Computed values

We ran r2SCAN on Al5GaNP3As2 (Pm) and found that its compression modulus is 92 GPa.
We ran rVV10 on InSnCrCl6 (P3) and found that its mean atomic volume is 25.3 Å³/atom.
We ran r2SCAN+rVV10 on C14H14Br2N6O (P-1) and found that its electric field gradient V_zz at O is -12.3 ×10²¹ V/m², its asymmetry parameter of the electric field gradient at O is 0.84, its magnitude of the O quadrupole coupling constant is 7.63 MHz and its max. NQR freq. (O) is 2.07 MHz.
When ScHf7Os8 (Pm-3m) is calculated with r2SCAN, the compression modulus is 230 GPa.
When RbPt3 (Pmmn) is calculated with r2SCAN, the small-sphere absorption in water over the 400–700 nm range is 13 μm²/μm³ and the small-sphere absorption in water over the 700–1350 nm range is 2.7 μm²/μm³.
When Sr2MnPd3Sb4 (P-4m2) is calculated with r2SCAN, the ρλ along the worst axis is 276 ×10⁻¹⁶ Ω m².
When Mg2V2O7 (P-1) is calculated with HSE06, the calculated direct band gap is 4.34 eV and the calculated E_g^SOC is 4.31 eV.
When MgTi4S8 (R-3m) is calculated with r2SCAN, the plasma frequency is 2.62 eV, the v_F,rms is 3.55 ×10⁵ m/s, the ρλ is 26.5 ×10⁻¹⁶ Ω m², the lowest Drude plasma frequency is 1.20 eV, the plasma frequency along the direction where it is highest is 3.10 eV and the ρλ product along the best axis is 19.2 ×10⁻¹⁶ Ω m².
When LaCu3O4 (Pm-3n) is calculated with HSE06, the magnitude of the largest Cu magnetic moment within atomic spheres is 0.52 μ_B and the magnitude of the largest O magnetic moment within atomic spheres is 0.18 μ_B.
When Cu2MgSiTe4 (I-4) is calculated with r2SCAN, the clamped-ion permittivity ε_∞ computed with the r2SCAN functional is 9.70.
When YAsP4 (P21/m) is calculated with r2SCAN, the compression modulus is 70 GPa.
We ran r2SCAN on LiGaTe2 (Pna21) and found that its mass density is 4.56 g/cm^3, its energy relative to competing phases is -26 meV per atom and its E_coh is 2.98 eV/atom.